{"formula": "Cu12Ni5O", "sg": "#115", "xc": "r2SCAN meta-GGA", "remark": "the magnetic order is undecided", "largest atomic moment [μB]": 0.94, "magnetisation [T]": 0.22, "size of the spin polarisation at Fermi level [%]": 49, "lead of parallel spins over the best other order [meV per magnetic atom]": 2}
{"formula": "La6CrGe2Se14", "sg": "P1", "xc": "r2SCAN+rVV10", "energy above hull [meV/atom]": 6, "cohesive energy [eV/atom]": 4.98, "density [g/cm³]": 5.84}
{"formula": "Pt9Zr2Sb", "sg": "#123", "xc": "r2SCAN meta-GGA", "resistivity times mean free path along worst axis [×10⁻¹⁶ Ω m²]": 80.2}
{"formula": "InAlN2", "sg": "R-3m", "case": "at 6 GPa", "xc": "DFT (PBEsol)", "lowest optical phonon at the zone centre (negative if imaginary) [cm⁻¹]": 195.3, "lattice thermal conductivity across the c axis at 300 K [W/(m K)]": 16.74}
{"formula": "AcLa2K3S6", "sg": "#12", "xc": "r2SCAN+rVV10", "field gradient Vzz (La) [×10²¹ V/m²]": 5.28, "field gradient's asymmetry (La)": 0.02, "quadrupole coupling size (La) [MHz]": 26.3, "highest NQR line (La) [MHz]": 5.64, "field gradient Vzz (Ac) [×10²¹ V/m²]": 16.3, "field gradient's asymmetry (Ac)": 0.03}
{"formula": "CoCu4Ge2S7", "sg": "#5", "xc": "r2SCAN meta-GGA", "net magnetic moment [μB per atom]": 0.00}
{"formula": "AlNi4Sc", "sg": "#65", "xc": "r2SCAN+rVV10", "density of states within about 0.2 eV of the Fermi level [states/eV per atom]": 0.553}
{"formula": "Au2Cu2Pt", "sg": "#65", "xc": "r2SCAN meta-GGA", "electrons per atom (filled shells, Pt 5d)": 9.2, "band centre from the Fermi level (filled shells, Pt 5d) [eV]": -3.01, "electrons per atom (filled shells, Cu 3d)": 9.8, "band centre from the Fermi level (filled shells, Cu 3d) [eV]": -2.39, "electrons per atom (filled shells, Au 5d)": 9.8, "band centre from the Fermi level (filled shells, Au 5d) [eV]": -4.41}
{"formula": "cubic LaNi2(100)/orthorhombic Gd3NbO7(010) junction", "xc": "r2SCAN+rVV10", "remark": "this method failed a lab check: work of separation", "work of separation [J/m²]": 2.12}
{"formula": "Ba2LaNbO6", "sg": "C2/m", "case": "O vacancy, site 4i at 0.27 0 0.2", "xc": "r2SCAN with HSE06 band edges", "remark": "further charges may be stable", "zero phonon line (hole capture at charge +1) [eV]": 3.73, "relaxation energy (hole capture at charge +1) [eV]": 0.97, "mean phonon energy (hole capture at charge +1) [meV]": 50, "lower bound on the Huang Rhys factor (hole capture at charge +1)": 19.3, "classical barrier to nonradiative capture (hole capture at charge +1) [eV]": 1.97, "emission peak if radiative (hole capture at charge +1) [eV]": 2.76}
{"formula": "BiAlPAs", "sg": "Cc", "xc": "HSE06 hybrid DFT", "elastic Debye temperature [K]": 232.4}
{"formula": "Sn3Ge12C", "sg": "#156", "xc": "MACE-MPA-0 (machine-learned potential)", "bulk modulus [GPa]": 61}
{"formula": "Ag2HgSiSe4", "sg": "I-42m", "case": "(110) surface", "xc": "r2SCAN meta-GGA", "remark": "perhaps lowered by a distortion", "surface energy [J/m²]": 0.30}
{"formula": "PbSe", "sg": "#194", "xc": "r2SCAN + spin-orbit coupling", "r2SCAN gap with the coupling [eV]": 0.00, "experimental value": "PbSe (Fm-3m): band gap 0.28 eV (direct)"}
{"formula": "TiN(001) on Ta3N5(110) (pseudobrookite structure)", "xc": "r2SCAN+rVV10", "remark": "this method failed its lab check", "work of separation [J/m²]": 1.37, "work of adhesion (at most twice the metal's surface energy) [J/m²]": 1.37, "contact angle [degrees]": 103}
{"formula": "Zn3Pt2NiZr3", "sg": "#189", "xc": "r2SCAN meta-GGA", "electrons per atom (filled shells, Zr 4d)": 3.2, "band centre from the Fermi level (filled shells, Zr 4d) [eV]": -2.53, "electrons per atom (filled shells, Ni 3d)": 9.0, "band centre from the Fermi level (filled shells, Ni 3d) [eV]": -1.85, "electrons per atom (filled shells, Pt 5d)": 8.9, "band centre from the Fermi level (filled shells, Pt 5d) [eV]": -4.16}